DFT results

At the HSEsol level, BaSb2Te4 in R-3m, no. 166 (remark: the crystal is unstable) shows an energy released on O2 uptake of 6.68 eV per molecule.